Computed values

* Te$_{2}$Se (P6$_{3}$/mmc, hexagonal): r²SCAN+rVV10 perceptual lightness L* 92, colour parameter a* 0.00, CIE b* 2, CIELAB chroma C* 2
* AgTe$_{2}$S$_{4}$ (C2/m, monoclinic): r²SCAN+rVV10 perceptual lightness L* 72, colour parameter a* 3, CIE b* -5, CIELAB chroma C* 6
* Mo$_{2}$W$_{5}$Nb (I4/mmm, tetragonal): DFT-r2SCAN perceptual lightness L* 80, colour parameter a* 1, CIE b* 2, CIELAB chroma C* 2
* Y3HfIr4 (P4/mmm): DFT-r2SCAN perceptual lightness L* 75, colour parameter a* 7, CIE b* 15, CIELAB chroma C* 16